{"formula": "TlBe₂(BO₃)F₂", "sg": "R32, #155", "xc": "r2SCAN meta-GGA", "electrons per atom (filled shells, O 2p)": 5.0, "band centre from the valence band top (filled shells, O 2p) [eV]": -3.29, "electrons per atom (filled shells, F 2p)": 5.6, "band centre from the valence band top (filled shells, F 2p) [eV]": -2.69}
{"formula": "MgS/GaAs0.9375P0.0625 on GaAs(110)", "xc": "HSE06 + SOC", "remark": "this method failed a lab check: barrier for electrons", "electron barrier from the first layer into the second [eV]": -0.514}
{"formula": "Cs₂MgSi", "sg": "Cmcm, #63", "xc": "HSE06 hybrid DFT", "formation energy [eV/atom]": 0.07}
{"formula": "PdP₂O₆", "sg": "C2/c, #15", "xc": "r2SCAN meta-GGA", "energy above hull [meV/atom]": 29, "cohesive energy [eV/atom]": 4.94, "density [g/cm³]": 3.58}